{"formula": "amorphous C47Si46H7 at 2.418 g/cm³", "xc": "r2SCAN+rVV10", "remark": "a learned potential made the glass; the glass is under strong stress", "vibrational entropy at 300 K [k_B per atom]": 1.29, "zero-point energy [meV/atom]": 108}
{"formula": "AgAl3Mg2", "sg": "No. 194", "xc": "DFT-r2SCAN", "energy above hull [meV/atom]": 8, "cohesive energy [eV/atom]": 2.93, "states at Fermi level [per eV per atom]": 0.36, "unenhanced Sommerfeld coefficient [mJ/(mol K²)]": 5.04, "density [g/cm³]": 3.64}
{"formula": "In2BiTe", "sg": "Cmcm", "xc": "r2SCAN+rVV10", "energy above hull [meV/atom]": 76, "cohesive energy [eV/atom]": 2.75, "states at Fermi level [per eV per atom]": 0.27, "unenhanced Sommerfeld coefficient [mJ/(mol K²)]": 2.60, "density [g/cm³]": 7.22, "formation energy with spin-orbit coupling [eV/atom]": -0.159}
{"formula": "S5SeV2Zr", "sg": "No. 8", "xc": "PBEsol+DMFT", "electronic heat capacity coefficient γ [mJ/(mol K²)]": 38.214}
{"formula": "a-Al2O3-CaO-P2O5 (molar ratio 43.7:41.3:15.1)", "xc": "r2SCAN+rVV10", "remark": "a learned potential made the glass", "vibrational entropy at 300 K [k_B per atom]": 1.88, "zero-point energy [meV/atom]": 88.8}
{"formula": "Cr5V4", "sg": "No. 139", "xc": "PBEsol+DMFT", "electronic heat capacity coefficient γ [mJ/(mol K²)]": 18.801}
{"formula": "Ni4P2Y(001) surface", "sg": "No. 136", "case": "3.6 Å film", "xc": "PBEsol+DMFT", "electronic heat capacity coefficient γ [mJ/(mol K²)]": 15.925}
{"formula": "AlC2Nb3", "sg": "No. 194", "xc": "DFT-r2SCAN", "energy above hull [meV/atom]": 0.0, "cohesive energy [eV/atom]": 6.99, "states at Fermi level [per eV per atom]": 0.24, "unenhanced Sommerfeld coefficient [mJ/(mol K²)]": 3.36, "density [g/cm³]": 6.79}
{"formula": "Al10MoW", "sg": "No. 149", "xc": "PBEsol+DMFT", "electronic heat capacity coefficient γ [mJ/(mol K²)]": 4.90}
{"formula": "marcasite FeTe2", "sg": "Pnnm", "case": "at 4.5 GPa", "experiment": "FeTe2 (Pnnm) at ambient pressure: heat capacity 17.6 cal/(mol K) (298 K), standard entropy 23.95 cal/(mol K) (298 K)", "xc": "DFT-r2SCAN", "lowest optical phonon at the zone centre (negative if imaginary) [cm⁻¹]": 119.6, "mean linear thermal expansion coefficient at 300 K [10⁻⁶/K]": 7.686, "mean Grüneisen parameter at 300 K": 1.452, "heat capacity at constant pressure at 300 K [J/(mol K)]": 70.20, "entropy at 298.15 K [J/(mol K)]": 90.09}
{"formula": "Sc3Co3GaGe2", "sg": "P-62m", "case": "double counting: fixed, bands: pbesol, kelvin: 600", "xc": "PBEsol+DMFT at 600 K with a fixed double counting", "magnetic ions' share of the states at the poorer edge of the gap by DMFT, taken as 0 if there is no gap or a wide band sets it [%]": 0.00, "electronic heat capacity coefficient by DMFT [mJ/(mol K²)]": 21.6}
{"formula": "Fe3Pt6Rh", "sg": "No. 11", "xc": "DFT-r2SCAN", "energy above hull [meV/atom]": 62, "cohesive energy [eV/atom]": 5.58, "states at Fermi level [per eV per atom]": 0.65, "unenhanced Sommerfeld coefficient [mJ/(mol K²)]": 15.3, "density [g/cm³]": 16.58, "formation energy with spin-orbit coupling [eV/atom]": -0.218}
{"formula": "Ni2RhV", "sg": "No. 59", "xc": "DFT-r2SCAN", "energy above hull [meV/atom]": 6, "cohesive energy [eV/atom]": 5.14, "states at Fermi level [per eV per atom]": 0.55, "unenhanced Sommerfeld coefficient [mJ/(mol K²)]": 5.16, "density [g/cm³]": 9.58}
{"formula": "IrLaP", "sg": "No. 109", "xc": "DFT-r2SCAN", "isochoric heat capacity (50 K) [J/(mol K)]": 30.3, "isochoric heat capacity (100 K) [J/(mol K)]": 51.3, "isochoric heat capacity (200 K) [J/(mol K)]": 66.0, "isochoric heat capacity (298 K) [J/(mol K)]": 70.5, "isochoric heat capacity (600 K) [J/(mol K)]": 73.8, "isochoric heat capacity (1000 K) [J/(mol K)]": 74.4}
{"formula": "Ga3O6Y", "sg": "No. 146", "xc": "DFT-r2SCAN", "mean linear thermal expansion coefficient at 300 K [10⁻⁶/K]": 6.825, "mean Grüneisen parameter at 300 K": 1.283, "heat capacity at constant pressure at 300 K [J/(mol K)]": 192.5, "entropy at 298.15 K [J/(mol K)]": 180.5}
{"formula": "B4RhY", "sg": "No. 55", "xc": "DFT-r2SCAN", "vibrational entropy (50 K) [J/(mol K)]": 3.0, "vibrational entropy (100 K) [J/(mol K)]": 16.8, "vibrational entropy (200 K) [J/(mol K)]": 53.4, "vibrational entropy (298 K) [J/(mol K)]": 88.2, "vibrational entropy (600 K) [J/(mol K)]": 171.6, "vibrational entropy (1000 K) [J/(mol K)]": 242.4}